DFT results

At the DFT (r2SCAN) level, Sr₂Cu₃AuAl₄ (space group P4̄m2, #115) shows a formation energy relative to the convex hull of 108 meV/atom, a cohesion energy of 3.64 eV/atom, a N(E_F) of 0.45 per eV per atom, a band value of the electronic specific heat coefficient of 10.7 mJ/(mol K²), a density ρ of 5.65 g cm⁻³ and a spin-orbit-corrected formation energy per atom of -0.342 eV/atom. According to DFT (r2SCAN), Ag2Au3In (space group Cmmm) has a formation energy relative to the convex hull of 39 meV/atom, a cohesion energy of 3.17 eV/atom, a N(E_F) of 0.30 per eV per atom, a band value of the electronic specific heat coefficient of 4.20 mJ/(mol K²), a density ρ of 14.08 g cm⁻³ and a spin-orbit-corrected formation energy per atom of -0.102 eV/atom. According to DFT (r2SCAN), YScSi (space group I4/mmm, #139) has a formation energy relative to the convex hull of 0.0 meV/atom, a cohesion energy of 5.01 eV/atom, a N(E_F) of 0.54 per eV per atom, a band value of the electronic specific heat coefficient of 3.84 mJ/(mol K²) and a density ρ of 3.91 g cm⁻³. According to DFT (r2SCAN), MnCo3Sb12 (space group R-3) has a formation energy relative to the convex hull of 29 meV/atom, a cohesion energy of 3.10 eV/atom, a N(E_F) of 0.18 per eV per atom, a band value of the electronic specific heat coefficient of 6.7 mJ/(mol K²), a density ρ of 7.33 g cm⁻³ and a spin-orbit-corrected formation energy per atom of -0.104 eV/atom. According to DFT (r2SCAN), YZr₂Ga₉ (space group P4/mmm, #123) has a formation energy relative to the convex hull of 41 meV/atom, a cohesion energy of 3.92 eV/atom, a N(E_F) of 0.31 per eV per atom, a band value of the electronic specific heat coefficient of 8.8 mJ/(mol K²) and a density ρ of 7.03 g cm⁻³. At the DFT (r2SCAN) level, Cu₃PdO₆ (space group P2/m, #10) shows a formation energy relative to the convex hull of 53 meV/atom, a cohesion energy of 3.84 eV/atom, a N(E_F) of 0.24 per eV per atom, a band value of the electronic specific heat coefficient of 5.6 mJ/(mol K²) and a density ρ of 6.48 g cm⁻³. According to DFT (r2SCAN), ordered MgIn₂.₅Ga₀.₅ (space group Cmcm, #63) has a formation energy relative to the convex hull of 54 meV/atom, a cohesion energy of 2.32 eV/atom, a N(E_F) of 0.41 per eV per atom, a band value of the electronic specific heat coefficient of 3.88 mJ/(mol K²) and a density ρ of 6.05 g cm⁻³. At the DFT (r2SCAN) level, Sc₄As₃Se (space group Cmmm, #65) shows a formation energy relative to the convex hull of 1 meV/atom, a cohesion energy of 5.10 eV/atom, a N(E_F) of 0.24 per eV per atom, a band value of the electronic specific heat coefficient of 4.48 mJ/(mol K²) and a density ρ of 4.91 g cm⁻³.